Simulation summary

r2SCAN+U+rVV10 predicts that monoclinic BaMnBr5 (C2/c) has a field gradient Vzz (Ba) of 4.31 ×10²¹ V/m², a field gradient's asymmetry (Ba) of 0.34, a quadrupole coupling size (Ba) of 24.6 MHz, a highest NQR line (Ba) of 12.5 MHz, a field gradient Vzz (Mn) of 3.15 ×10²¹ V/m² and a field gradient's asymmetry (Mn) of 0.13.
r2SCAN meta-GGA gives hexagonal Hf3Ti3CoAs2 (P-62m) a field gradient Vzz (Hf) of -14.3 ×10²¹ V/m², a field gradient's asymmetry (Hf) of 0.82, a quadrupole coupling size (Hf) of 1165 MHz, a highest NQR line (Hf) of 232 MHz, a field gradient Vzz (Ti) of -2.01 ×10²¹ V/m² and a field gradient's asymmetry (Ti) of 0.60.
r2SCAN+rVV10 gives trigonal LaHgTc2O8 (P-3m1) a field gradient Vzz (La) of 10.6 ×10²¹ V/m², a field gradient's asymmetry (La) of 0.00, a quadrupole coupling size (La) of 52.8 MHz, a highest NQR line (La) of 11.3 MHz and a field gradient's asymmetry (Tc) of 0.00.
r2SCAN meta-GGA gives KBiF6 (P42/mcm) a field gradient Vzz (K) of 0.61 ×10²¹ V/m², a field gradient's asymmetry (K) of 0.00, a quadrupole coupling size (K) of 0.886 MHz, a highest NQR line (K) of 0.443 MHz, a field gradient Vzz (Bi) of -4.59 ×10²¹ V/m² and a field gradient's asymmetry (Bi) of 0.04.
r2SCAN+rVV10 gives orthorhombic C4H4Mo2N2O6 (Pbca) a field gradient Vzz (Mo) of 6.76 ×10²¹ V/m², a field gradient's asymmetry (Mo) of 0.71, a quadrupole coupling size (Mo) of 3.60 MHz, a highest NQR line (Mo) of 0.999 MHz, a field gradient Vzz (N) of -8.29 ×10²¹ V/m² and a field gradient's asymmetry (N) of 0.43.
r2SCAN+rVV10 gives rhombohedral Ba3Y3MgSe8 (R-3m) a field gradient Vzz (Ba) of -8.34 ×10²¹ V/m², a field gradient's asymmetry (Ba) of 0.52, a quadrupole coupling size (Ba) of 47.6 MHz, a highest NQR line (Ba) of 24.9 MHz, a field gradient Vzz (Y) of 2.52 ×10²¹ V/m² and a field gradient's asymmetry (Y) of 0.65.
r2SCAN meta-GGA predicts that trigonal LiPdRhF6 (P-31c) has a field gradient Vzz (F) of 14.9 ×10²¹ V/m² and a field gradient's asymmetry (F) of 0.60.
r2SCAN meta-GGA gives monoclinic CaMgAg (C2/m) a field gradient Vzz (Ca) of 0.76 ×10²¹ V/m², a field gradient's asymmetry (Ca) of 0.15, a quadrupole coupling size (Ca) of 0.748 MHz, a highest NQR line (Ca) of 0.160 MHz, a field gradient Vzz (Mg) of -0.51 ×10²¹ V/m² and a field gradient's asymmetry (Mg) of 0.59.
r2SCAN meta-GGA predicts that monoclinic FeRu3Ir4 (C2/m) has a field gradient Vzz (Fe) of -0.85 ×10²¹ V/m².
r2SCAN+rVV10 predicts that orthorhombic BaSrCuTe3 (Cmcm) has a field gradient Vzz (Ba) of -4.46 ×10²¹ V/m², a field gradient's asymmetry (Ba) of 0.48, a quadrupole coupling size (Ba) of 25.5 MHz, a highest NQR line (Ba) of 13.2 MHz, a field gradient Vzz (Sr) of -1.83 ×10²¹ V/m² and a field gradient's asymmetry (Sr) of 0.82.
r2SCAN+rVV10 gives triclinic C13H17ClN2O3S (P-1) a field gradient Vzz (S) of 20.8 ×10²¹ V/m², a field gradient's asymmetry (S) of 0.72, a quadrupole coupling size (S) of 34.8 MHz, a highest NQR line (S) of 18.9 MHz, a field gradient Vzz (Cl) of 32.8 ×10²¹ V/m² and a field gradient's asymmetry (Cl) of 0.03.
r2SCAN meta-GGA gives tetragonal TiTaPt2 (P4/mmm) a field gradient Vzz (Ti) of 1.41 ×10²¹ V/m², a field gradient's asymmetry (Ti) of 0.03, a quadrupole coupling size (Ti) of 8.42 MHz and a highest NQR line (Ti) of 1.80 MHz.